First-principles data

compound; symmetry; method; result
Ca5UN4; C2/m, No. 12; r2SCAN; conventional cell volume (Z = 2) 382.0 Å³
RbLaS4; P4/nbm, No. 125; HSE06; "conventional cell volume (Z = 2) 318.6 Å³; volume per atom 26.55 Å³"
Al3AsBi2; P3m1, No. 156; PBEsol; "conventional cell volume 172.5 Å³; number of formula units Z 1"
Ag2InSn; P4/mmm; PBE; conventional cell volume (4 atoms) 87.19 Å³
K4SnI6; Pbam; PBEsol; "conventional cell volume (Z = 2) 884.3 Å³; volume per atom 40.19 Å³"
Sc4Co7Ge6; Im-3m; r2SCAN; conventional cell volume (Z = 2) 475.7 Å³
Ta2O5; Pmmn; PBE; conventional cell volume (14 atoms) 198.0 Å³
CsCl-type ScRu; -; PBE; conventional cell volume (Z = 1) 33.05 Å³
Mg12S10TeSe; C2, No. 5; PET-OMAD-S (machine-learned potential); "conventional cell volume (48 atoms) 1132 Å³; volume per atom 23.58 Å³"
Mg2NiAu8; Immm, No. 71; r2SCAN; "conventional cell volume 379.7 Å³; number of atoms in the cell 22"
ZrAu3; Pmmn; MACE-MPA-0 (machine-learned potential); "conventional cell volume (Z = 2) 149.1 Å³; volume per atom 18.64 Å³"
KNb5O8; P4/m, No. 83; r2SCAN; "conventional cell volume (Z = 1) 178.9 Å³; volume per atom 12.78 Å³"